With DFT-PBEsol, we obtain for ZnS in P3m1 (-0.8% biaxial strain in the (11-20) plane) a mean electron effective mass of 0.17 electron masses. In the lab, unstrained ZnS (phase not stated) shows an electron mass of 0.27 m_e (300 K, zincblende and wurtzite not distinguished).
With DFT-r2SCAN, we obtain for YCaC₄ in I4₁/amd a formation energy of -0.25 eV per atom.
Calculations on HfZrCS in P63mc with DFT-r2SCAN yield a volume of 15.2 Å³ per atom.
With DFT-HSE06, we obtain for MoTa₂Ba₃O₉ in P3̄m1 a computed gap of one spin of 2.27 eV.
With DFT-r2SCAN, we obtain for Au₂ScGe in Cmcm an interband ε2 (0.5 eV) of 29, an interband ε2 (0.75 eV) of 16, an interband ε2 (1 eV) of 19, an interband ε2 (1.25 eV) of 26, an interband ε2 (1.5 eV) of 24 and an interband ε2 (2 eV) of 27.
Calculations on AlFeBi₂O₆ in R3 with r2SCAN+U yield a mean Bader charge (Bi) of 1.95 e, a mean Bader charge (Fe) of 1.92 e, a mean Bader charge (Al) of 2.59 e and a mean Bader charge (O) of -1.40 e.
With DFT-r2SCAN, we obtain for CdCa₂P₂ in Cmc2₁ (at a temperature of 300 K) a frequency below which heat is carried (50%) of 42 cm-1 and a frequency below which heat is carried (90%) of 156 cm-1.
With DFT-r2SCAN, we obtain for half-Heusler ScPtSb in F-43m a bulk modulus of 124 GPa.